Calculated properties

Task: estimate the r²SCAN+rVV10 with HSE06 band edges result for Nd<sub>2</sub>O<sub>2</sub>S (0001) [P-3m1] grown on Rb<sub>2</sub>SnCl<sub>6</sub> (111) [Fm-3m] (remark: 4f levels left out).
Answer: valence offset (film less substrate) 2.72 eV and conduction offset (film less substrate) 2.84 eV

Task: estimate the r²SCAN+rVV10 with HSE06 band edges result for AlAs (110) [F-43m] grown on AlInN<sub>2</sub> (100) [Pmc2<sub>1</sub>] [wurtzite (11-20)].
Answer: valence offset (film less substrate) 0.689 eV and conduction offset (film less substrate) 0.154 eV

Q: What does r²SCAN+rVV10 with HSE06 band edges give for Sr<sub>2</sub>In<sub>2</sub>O<sub>5</sub> (100) [Ima2] grown on Ga<sub>2</sub>O<sub>3</sub> (100) [C2/m]?
A: The valence offset (film less substrate) is 2.65 eV and the conduction offset (film less substrate) is 0.778 eV.

Q: What does r²SCAN+rVV10 with HSE06 band edges give for CsICl<sub>2</sub> (10-11) [R-3m] grown on HgCdTe<sub>2</sub> (112) [P-4m2] [zincblende (110)]?
A: The valence offset (film less substrate) is -1.54 eV and the conduction offset (film less substrate) is 1.23 eV.

Q: What does r²SCAN+rVV10 with HSE06 band edges give for Y<sub>2</sub>GeO<sub>5</sub> (20-1) [C2/c] grown on GaP (110) [F-43m]?
A: The valence offset (film less substrate) is -2.46 eV and the conduction offset (film less substrate) is 1.19 eV.

Task: estimate the HSE06 result for CdSiAs<sub>2</sub> (110) [I-42d] grown on MgGeP<sub>2</sub> (110) [I-42d] (remark: not checked against measurements).
Answer: valence offset (film less substrate) 0.60 eV and conduction offset (film less substrate) -0.02 eV

Task: estimate the r²SCAN+rVV10 with HSE06 band edges result for ZrS<sub>2</sub> (0001) [P-3m1] grown on CaMg<sub>2</sub>Bi<sub>2</sub> (0001) [P-3m1], coincidence cell 2.
Answer: valence offset (film less substrate) -1.83 eV and conduction offset (film less substrate) -0.728 eV

Task: estimate the r²SCAN+rVV10 with HSE06 band edges result for KLuS<sub>2</sub> (0001) [R-3m] grown on MoSe<sub>2</sub> (0001) [P6<sub>3</sub>/mmc].
Answer: valence offset (film less substrate) 0.792 eV and conduction offset (film less substrate) 2.67 eV

Q: What does r²SCAN+rVV10 with HSE06 band edges give for I-42m Cu2CdSnTe4(101) on I41/amd GdVO4(100) (remark: 4f levels left out)?
A: The valence offset (film less substrate) is 3.80 eV and the conduction offset (film less substrate) is -0.15 eV.

Q: What does r²SCAN+rVV10 give for Si<sub>3</sub>Ge (112) [P-4m2] [diamond structure (110)] grown on ZnS (110) [F-43m] (remark: not checked against measurements)?
A: The valence offset (film less substrate) is 1.77 eV.

Q: What does HSE06 give for BeTe (110) [F-43m] grown on Ga<sub>2</sub>AsP (100) [P-4m2] [zincblende (110)], coincidence cell 3 (remark: this method missed its lab check)?
A: The valence offset (film less substrate) is -0.01 eV and the conduction offset (film less substrate) is 0.60 eV.

Task: estimate the r²SCAN+rVV10 with HSE06 band edges result for P42/mnm GeO2(100) on F-43m AlAs(100), fit 2.
Answer: valence offset (film less substrate) -3.01 eV and conduction offset (film less substrate) -1.24 eV

Task: estimate the r²SCAN+rVV10 with HSE06 band edges result for NdCuS<sub>2</sub> (001) [P2<sub>1</sub>/c] grown on RbSmS<sub>2</sub> (0001) [R-3m] (remark: 4f levels left out).
Answer: valence offset (film less substrate) -1.68 eV and conduction offset (film less substrate) -2.70 eV

Q: What does r²SCAN+rVV10 with HSE06 band edges give for Pnma NdRhO3(011) on I41/amd ZrSiO4(110) (remark: 4f levels left out)?
A: The valence offset (film less substrate) is 2.55 eV and the conduction offset (film less substrate) is -1.68 eV.

Q: What does r²SCAN+rVV10 with HSE06 band edges give for I4/mmm Ba2ZnN2(110) on P42/mnm TiO2(110)?
A: The valence offset (film less substrate) is 2.51 eV and the conduction offset (film less substrate) is 0.323 eV.

Q: What does r²SCAN+rVV10 with HSE06 band edges give for I-42d CdSnP2(110) on P-4m2 InGaAs2(112) [zincblende (110)], fit 2 (remark: not checked against measurements)?
A: The valence offset (film less substrate) is -0.45 eV and the conduction offset (film less substrate) is 0.19 eV.